Computed values

r2SCAN+rVV10+SOC run on rhombohedral Pb3Zn2S5 (space group R3m, no. 160) finished: theoretical Eg^dir = 1.253 eV
r2SCAN+rVV10 run on orthorhombic AgC6F5 ((pentafluorophenyl)silver(I)) (space group Cmcm, no. 63) finished: ΔE(VB1–VB2) = 0.41 eV
r²SCAN run on orthorhombic La2MgO4 (space group Cmce, no. 64) finished: magnitude of the Mg quadrupole coupling constant = 15.8 MHz, highest pure quadrupole resonance frequency of magnesium = 4.72 MHz
r²SCAN run on monoclinic SrBi(BO3)2 (space group C2/c, no. 15) finished: heat of formation = -2.3 eV per atom
r2SCAN and HSE06 run on monoclinic CuNb2O6 (copper(II) niobate) (space group C2/m, no. 12) finished: centre of the most intense infrared absorption band = 538 cm-1, infrared intensity IIR of the strongest IR-active phonon = 3335 km/mol, total intensity of the IR-active modes = 10957 km/mol, ωLO,max = 911 cm-1
HLE16 run on tetragonal NaCl2 (space group I4/mmm, no. 139) finished: average electronic part of the relative permittivity = 2.328, orientationally averaged refractive index in the long-wavelength limit = 1.526, ne − no = 0.456
r2SCAN with HSE06 band edges run on orthorhombic Ti3O3N2 (space group Cmcm, no. 63), N_i, in equilibrium with the phases into which the crystal would decompose (remark: further charges may be stable) finished: formation energy with the Fermi level at midgap = 2.32 eV
r2SCAN+rVV10 run on P-3m1 CaI2(0001) covered by P4_2/mnm CoGa3(111) (remark: this method failed a lab check: work of separation) finished: interface separation energy = 0.225 J/m²